Computed values

YPd3Zn2 (space group P6/mmm) by r2SCAN => reflectance trough wavelength 620 nm, reflectivity at the bottom of the spectral dip 58 %
LiY2Ir (space group Fm-3m) by r2SCAN => reflectance trough wavelength 470 nm, reflectivity at the bottom of the spectral dip 31 %
cubic Sc4Ru7Si6 (space group #229) by r2SCAN => reflectance trough wavelength 390 nm, reflectivity at the bottom of the spectral dip 48 %
tetragonal LaPd2GeP (space group #107) by r2SCAN => reflectance trough wavelength 690 nm, reflectivity at the bottom of the spectral dip 42 %
Mn5Si3-type Y5Si3 by r2SCAN => reflectance trough wavelength 550 nm, reflectivity at the bottom of the spectral dip 44 %
tetragonal YAu2 (space group #139) by r2SCAN => reflectance trough wavelength 480 nm, reflectivity at the bottom of the spectral dip 42 %
tetragonal V5Mo4Mn (space group #123) by r2SCAN => reflectance trough wavelength 420 nm, reflectivity at the bottom of the spectral dip 54 %
cubic CaScAgSn (space group #216) by r2SCAN => reflectance trough wavelength 530 nm, reflectivity at the bottom of the spectral dip 41 %
Zr4Ir2In5 (space group P2/m) by r2SCAN => reflectance trough wavelength 400 nm, reflectivity at the bottom of the spectral dip 47 %
CaZr5N6 (space group C2/m) by r2SCAN => reflectance trough wavelength 450 nm, reflectivity at the bottom of the spectral dip 7 %
hexagonal Zr3Cu3Al2 (space group #189) by r2SCAN => reflectance trough wavelength 670 nm, reflectivity at the bottom of the spectral dip 49 %
Sc2NiZn16 (space group R3m) by r2SCAN => reflectance trough wavelength 500 nm, reflectivity at the bottom of the spectral dip 53 %
orthorhombic Sc5HfNi6 (space group #71) by r2SCAN => reflectance trough wavelength 550 nm, reflectivity at the bottom of the spectral dip 33 %
tetragonal ScRh2Cu (space group #123) by r2SCAN => reflectance trough wavelength 660 nm, reflectivity at the bottom of the spectral dip 51 %
tetragonal Y2Rh4AlGe3 (space group #115) by r2SCAN => reflectance trough wavelength 560 nm, reflectivity at the bottom of the spectral dip 47 %
rhombohedral Ca2Pt6GaB (space group #166) by r2SCAN => reflectance trough wavelength 570 nm, reflectivity at the bottom of the spectral dip 52 %
hexagonal ScAl2 (space group #194) by r2SCAN => reflectance trough wavelength 430 nm, reflectivity at the bottom of the spectral dip 52 %
orthorhombic AgSe2 (space group #58) by r2SCAN => reflectance trough wavelength 610 nm, reflectivity at the bottom of the spectral dip 15 %
orthorhombic Hf3CN2 (space group #71) by r2SCAN => reflectance trough wavelength 410 nm, reflectivity at the bottom of the spectral dip 13 %
Y3Ir4Sn4 (space group Immm) by r2SCAN => reflectance trough wavelength 450 nm, reflectivity at the bottom of the spectral dip 38 %
Sc3Pd4Al2 (space group P-3m1) by r2SCAN => reflectance trough wavelength 420 nm, reflectivity at the bottom of the spectral dip 38 %
tetragonal CuSnP2 (space group #122) by r2SCAN => reflectance trough wavelength 650 nm, reflectivity at the bottom of the spectral dip 12 %
orthorhombic CaIr3Si2 (space group #74) by r2SCAN => reflectance trough wavelength 560 nm, reflectivity at the bottom of the spectral dip 37 %
tetragonal LaCuGeF (space group #129) by r2SCAN => reflectance trough wavelength 400 nm, reflectivity at the bottom of the spectral dip 36 %
tetragonal ScNiZn5 (space group #123) by r2SCAN => reflectance trough wavelength 410 nm, reflectivity at the bottom of the spectral dip 46 %
tetragonal CrNiPt2 (space group #123) by r2SCAN => reflectance trough wavelength 630 nm, reflectivity at the bottom of the spectral dip 54 %
AgAuTe2 (space group C2/m) by r²SCAN+rVV10 => reflectance trough wavelength 420 nm, reflectivity at the bottom of the spectral dip 32 %
Zr5Sb4 (space group P63/mcm) by r2SCAN => reflectance trough wavelength 430 nm, reflectivity at the bottom of the spectral dip 41 %
orthorhombic SrMgN (space group #63) by r²SCAN+rVV10 => reflectance trough wavelength 640 nm, reflectivity at the bottom of the spectral dip 3 %
orthorhombic Zr6NiIr5 (space group #71) by r2SCAN => reflectance trough wavelength 480 nm, reflectivity at the bottom of the spectral dip 41 %
tetragonal Sr2AgAu4Ge3 (space group #115) by r2SCAN => reflectance trough wavelength 740 nm, reflectivity at the bottom of the spectral dip 49 %
hexagonal Sc3Ir2PdSn3 (space group #189) by r2SCAN => reflectance trough wavelength 490 nm, reflectivity at the bottom of the spectral dip 46 %